crystal & space group & theory & theoretical band-gap energy [eV] \\
\hline
monoclinic Li$_2$CuPtO$_4$ & No. 10 & r²SCAN & 1.31 \\
monoclinic Y$_6$Zn$_4$AlGa & No. 12 & HSE06 & 0.00 \\